## AgC4NH3I (P-1)
r²SCAN+rVV10 results
E above hull: 202 meV/atom
cohesive energy Ec: 4.76 eV atom⁻¹
mass density: 3.53 g/cm3
SOC-corrected formation energy: -0.034 eV atom⁻¹

## NaAg2CuCl6 (P1)
r²SCAN+U results
E above hull: 36 meV/atom
mass density: 3.71 g/cm3

## C10H8Cl3N3OS (P-1)
r²SCAN+rVV10 results
E above hull: 373 meV/atom
cohesive energy Ec: 4.67 eV atom⁻¹
mass density: 1.82 g/cm3

## KPu2Cl6 (P-31m)
r²SCAN+U results
E above hull: 24 meV/atom
mass density: 4.03 g/cm3